WMoS4 (space group Cmm2), Re on W's site, in the growth that favours it most by r2SCAN+rVV10 with HSE06 band edges (remark: further charges may be stable) → energy of formation for net charge +1 with the electron chemical potential at the VBM -0.07 eV, energy of formation for net charge 0 with the electron chemical potential at the VBM 1.18 eV, energy of formation for net charge -1 with the electron chemical potential at the VBM 2.38 eV